Computed values

1. Sc0.25V0.75N (Fm-3m), substitutionally disordered alloy: r²SCAN volume per atom 9.5 A^3/atom
2. Pd4Sr3Sb4(114) surface (Immm): r²SCAN WF 3.87 eV
3. barium zinc oxysulfide (Pca21): HSEsol (remark: doubtful: differences from other cells or methods may come from unequal k-meshes, smearings or other settings) computed minimum direct band gap 2.924 eV
4. Tl2Ti2O7 (Fd-3m): r2SCAN+U+rVV10 crystallographic density Dx 7.91 g/cm³, energy relative to competing phases 72 meV per atom, D(EF) 0.02 per eV per atom
5. lithium hydrogen difluoride (R-3m): r²SCAN formation energy -2.46 eV atom⁻¹ [measured: formation enthalpy = -938.05 kJ/mol, or -2.4306 eV/atom]
6. amorphous Al–Si–Y–O (21.3 at.% Al, 13.4 at.% Si, 2.6 at.% Y and 62.7 at.% O): r2SCAN+rVV10 (remark: a learned potential made the glass) mass density ρm 2.96 g/cm³
7. NaHg6In (Cmmm): r²SCAN ρλ product along the least favorable axis 18.4 ×10⁻¹⁶ Ω m²
8. Li3AlB2O6 (P-1), at a temperature of 300 K: r²SCAN median vg of heat-carrying phonons along the κ_max direction 3.3 km s⁻¹, median phonon lifetime (heat-carrying modes, κ_max direction) 6.8 ps
9. MgSr3H8 (P63mc): r²SCAN electron effective mass 0.68 mₑ
10. RuBiO4 (C2/c), gap: HSE06, wavelength: 238, period: 96, width: 29, height: 144: Meep, on r2SCAN with the gap of HSE06 WGP ER (λ = 238 nm) 19.1 dB, wire grid polarizer transmission (238 nm) 52 %
11. MgCaF4, thin (001)-oriented layer, ≈8-Å-thick layer with the outermost F substituted by Br, indices in the ordered crystal's lattice basis: GGA-PBEsol average nearest-neighbor distance 2.076 Å, thickness excluding van der Waals radii 8.972 Å, first-neighbor distance from a substitutional site to the film's host atoms 2.554 Å
12. PbZnZr (P63/mmc): r²SCAN crystallographic density Dx 9.67 g/cm³, energy relative to competing phases 274 meV per atom, E_coh 3.36 eV atom⁻¹, D(EF) 0.96 per eV per atom
13. C11H12Cl2N2OS (P-1): HSE computed energy gap 4.13 eV
14. Ra3SiO5 (I4/mcm): HSE computed smallest direct gap 4.59 eV, computed Eg (with SOC) 4.47 eV, computed minimum direct band gap with spin-orbit coupling 4.47 eV
15. scheelite-type BaWO4 (I41/a), W vacancy: r2SCAN with HSE06 band edges unpaired-spin count for q = -4 0.00, unpaired-spin count for q = -6 0.00
16. Am4Al6PoO12 (I-43m): r²SCAN closest Al–O contact distance 1.75 Å, closest Am–O contact distance 2.47 Å, closest Am–Po contact distance 3.30 Å
17. Bi2CaBa2 (Cmc21): r2SCAN with spin–orbit coupling (remark: The undoped crystal's own electrons and holes change the coefficient by 10 μV/K or more up to 10¹⁸ per cm³ at 900 K, and the second set's often at heavier doping and lower temperature too. Those values hang on the gap, and on giving electrons and holes the same relaxation time. r2SCAN usually makes a gap too narrow) intrinsic conductivity normalised by the relaxation time τ at 600 K 0.0013 ×10¹⁸ per Ω m s, intrinsic conductivity normalised by the relaxation time τ at 900 K 0.033 ×10¹⁸ per Ω m s
18. chromium difluoride (P21/c): PBE0 computed energy gap 4.76 eV
19. Al4GaN2As3(11-20) surface (R3m), 5.5 Å slab: HSE (remark: doubtful: the cells may differ in a second way, such as a distortion that only some of them made, so their differences needn't come from the stated change) E_vac − E_CBM 4.32 eV
20. amorphous SiC:H (10 at.% Si, 58 at.% C and 32 at.% H, 2.470 g/cm3): r2SCAN+rVV10 (remark: a learned potential made the glass; the glass is under strong stress; this method failed its lab check; its conductivities tend to be low) kAF (T = 300 K) 1.18 W/m·K, Dth at 300 K 0.574 mm²/s
21. dilithium cuprate (Immm), at a temperature of 600 K: r²SCAN median group velocity of heat-carrying phonons along the direction of lowest thermal conductivity 2.6 km s⁻¹, median lifetime of heat-carrying phonons along the direction of lowest thermal conductivity 3.9 ps
22. V4O9 (Cmmm): r2SCAN+U shifted to the HSE06 gap computed energy difference ΔE (absorption onset minus band gap) 0.21 eV, direct absorption onset at α = 10 μm⁻¹ 3.04 eV, α at 589 nm (direct transitions only) 1.4 per μm, ideal solar cell efficiency for a 0.5 μm thick absorber with direct absorption only 18.8 %
23. SnTiTe3 (Pnma): r2SCAN+rVV10 partial DOS of Ti 3d states at EF per eV and Ti atom 0.27, partial DOS of Sn 5s states at EF per eV and Sn atom 0.016, partial DOS of Sn 5p states at EF per eV and Sn atom 0.024, partial DOS of Te 5s states at EF per eV and Te atom 0.003, partial DOS of Te 5p states at EF per eV and Te atom 0.071
24. PuCu2K3Cl9 (C2/m): r2SCAN+U+rVV10 size of the spin moment per copper atom with spin-orbit interaction included 0.17 Bohr magnetons, size of the spin moment per plutonium atom with spin-orbit interaction included 4.12 Bohr magnetons, total spin magnetic moment with spin-orbit coupling 3.87 μB per formula unit